DFT results

defect chalcopyrite HgGa2Se4 [I-4] was studied in r²SCAN, where its electronic permittivity equals 7.61.
ZrAuTl [F-43m] was studied in r²SCAN, where its electronic permittivity equals 23.01, its lowest optical vibration at Γ equals 126 cm⁻¹ and its top vibration frequency equals 173 cm⁻¹.
KIO3 [P1] was studied in r²SCAN, where its electronic permittivity equals 3.21, its lowest optical vibration at Γ equals 43 cm⁻¹, its highest vibration at Γ, with the longitudinal shift equals 812 cm⁻¹ and its mean frequency of the polar vibrations equals 96 cm⁻¹.
Within r²SCAN, Ge3SeS2 [Pnma] is found to have an electronic permittivity of 9.90, a lowest optical vibration at Γ of 31 cm⁻¹ and a highest vibration at Γ, with the longitudinal shift of 324 cm⁻¹.
Within r²SCAN, CsNaPdP2 [Cmcm] is found to have an electronic permittivity of 7.53.
NaAl2Se3I [Cm] was studied in r²SCAN, where its electronic permittivity equals 4.14.
Within r²SCAN, TlGeBrCl2 [Cm] is found to have an electronic permittivity of 5.12.
Within r²SCAN, LiTcO4 [Fd-3m] is found to have an electronic permittivity of 2.88, a lowest optical vibration of 95 cm⁻¹, a highest vibration at Γ, with the longitudinal shift of 993 cm⁻¹ and a width of negative permittivity between 770 and 1250 cm⁻¹ of 62 cm⁻¹.
Within r²SCAN, Cs4Na3Ac7O14 [P3m1] is found to have an electronic permittivity of 3.55, a lowest optical vibration at Γ of 9 cm⁻¹, a highest vibration at Γ, with the longitudinal shift of 485 cm⁻¹, a mean frequency of the polar vibrations of 132 cm⁻¹ and an ions' part of the static permittivity of 13.1.
Within r²SCAN, KPb2SbTe4 [C2/m] is found to have an electronic permittivity of 18.16.
KLuF4 [Cmcm] was studied in r²SCAN, where its electronic permittivity equals 1.93, its lowest optical vibration at Γ equals 28 cm⁻¹ and its highest vibration at Γ, with the longitudinal shift equals 558 cm⁻¹.
Within r²SCAN, Ge2P2S6 [P21/c] is found to have an electronic permittivity of 6.52.
Within r²SCAN, TlAgZnTe2 [I-4m2] is found to have an electronic permittivity of 11.68.
Within r²SCAN, K3Cu3P2 [Cmcm] is found to have an electronic permittivity of 6.40.
Within r²SCAN, Tl2Ag2ThTe4 [C2/m] is found to have an electronic permittivity of 10.27.
Na3PaTe4 [I-43m] was studied in r²SCAN, where its electronic permittivity equals 11.35.
Within r²SCAN, Cs3Pb2F7 [Pnma] is found to have an electronic permittivity of 2.60, a lowest optical vibration at Γ of 12 cm⁻¹, a highest vibration at Γ, with the longitudinal shift of 403 cm⁻¹ and a mean frequency of the polar vibrations of 71 cm⁻¹.
A-type La2O3 was studied in r²SCAN, where its electronic permittivity equals 4.45, its lowest optical vibration at Γ equals 102 cm⁻¹ and its highest vibration at Γ, with the longitudinal shift equals 558 cm⁻¹. In the lab, it shows an electronic permittivity of 4 (refractive index squared).
CaBi2TiO6 [R3] was studied in HSE06, where its electronic permittivity equals 5.04, its lowest optical vibration at Γ equals 77 cm⁻¹ and its highest vibration at Γ, with the longitudinal shift equals 693 cm⁻¹.
Within r²SCAN, Cd2At2IO9(IO3) [P21] is found to have an electronic permittivity of 4.58.
Within r²SCAN, orthorhombic Sr2Si is found to have an electronic permittivity of 12.46.
NaBaLuF6 [I-4] was studied in r²SCAN, where its electronic permittivity equals 2.04, its lowest optical vibration at Γ equals -49 cm⁻¹ and its highest vibration at Γ, with the longitudinal shift equals 499 cm⁻¹.
LiZn2Cl5 [P21] was studied in r²SCAN, where its electronic permittivity equals 2.84.
RbLaO2 [R-3m] was studied in r²SCAN, where its electronic permittivity equals 3.53, its lowest optical vibration at Γ equals 62 cm⁻¹ and its highest vibration at Γ, with the longitudinal shift equals 470 cm⁻¹.